Calculated properties

- Hf3Mg gate on a-ZrO2: DFT (r2SCAN) (remark: a learned potential made the glass) work function of the parted electrode 3.52 eV, unrelaxed work of separation 3.71 J/m²
- Ni3Os gate on a-ZrO2: DFT (r2SCAN) (remark: a learned potential made the glass) work function of the parted electrode 4.342 eV, unrelaxed work of separation 2.042 J/m²
- crystalline Hf3AlN4 gate on a-ZrO2: DFT (r2SCAN) (remark: a learned potential made the glass) work function of the parted electrode 4.703 eV, unrelaxed work of separation 2.006 J/m²
- Pb3Al on amorphous HfO2: DFT (r2SCAN) (remark: a learned potential made the glass) work function of the parted electrode 3.99 eV, unrelaxed work of separation 0.838 J/m²